Compound & Symmetry & Functional & Result \\
\hline
K₂TiTe₂Se & P-1, no. 2 & r2SCAN+rVV10 & electric field gradient Vzz at Ti 3.68 ×10²¹ V/m²; (Vxx − Vyy)/Vzz at the Ti site 0.08; Ti quadrupolar coupling magnitude 22.0 MHz; highest ν_NQR(Ti) 4.70 MHz; electric field gradient Vzz at Se -2.91 ×10²¹ V/m²; (Vxx − Vyy)/Vzz at the Se site 0.93 \\
BiAuOS & C2/m & r²SCAN & C11 114 GPa; C12 14.8 GPa; C13 27.9 GPa; C22 116 GPa; C23 61.3 GPa; C33 107 GPa \\